Calculated properties

Calculations on Co3Sn2 with r2SCAN meta-GGA yield a relative volume of formation of -12.06 %, a heat of formation of 13.95 kJ/mol and a ΔE vs. competing phases of 18.60 kJ/mol.
Calculations on CoSn3 with Pt on 4 of 8 Co sites with r2SCAN meta-GGA yield a relative volume of formation of -9.85 %, a heat of formation of -0.182 eV/atom and a ΔE vs. competing phases of 0.022 eV/atom.
Calculations on Cu5Sn4 in which zinc replaces 2 of 15 copper atoms with r2SCAN meta-GGA yield a relative volume of formation of -4.98 %, a heat of formation of -0.0151 eV/atom and a ΔE vs. competing phases of 0.045 eV/atom.
Calculations on FeGa with r2SCAN meta-GGA yield a relative volume of formation of -14.25 %, a heat of formation of -19.98 kJ/mol, a ΔE vs. competing phases of 2.14 kJ/mol, a modulus of elasticity of 140.000 GPa, a bulk modulus B of 130.0 GPa and a G of 53.0 GPa.
Calculations on Ni5Ga3 in which zinc replaces 4 of 9 gallium atoms with r2SCAN meta-GGA yield a relative volume of formation of -12.5 %, a heat of formation of -0.295 eV/atom and a ΔE vs. competing phases of 0.0018 eV/atom.
Calculations on NiSn with r2SCAN meta-GGA yield a relative volume of formation of -10.73 %, a heat of formation of -52.64 kJ/mol and a ΔE vs. competing phases of -3.68 kJ/mol.
Calculations on AgZn with r2SCAN meta-GGA yield a relative volume of formation of -2.30 %, a heat of formation of -5.98 kJ/mol, a ΔE vs. competing phases of -0.40 kJ/mol, a modulus of elasticity of 63.0 GPa, a bulk modulus B of 108 GPa and a G of 22 GPa.
With r2SCAN meta-GGA, we obtain for Cu2Sb a relative volume of formation of -11.1 %, a heat of formation of 8.58 kJ/mol, a ΔE vs. competing phases of 8.7 kJ/mol, a modulus of elasticity of 108 GPa, a bulk modulus B of 102 GPa and a G of 41 GPa.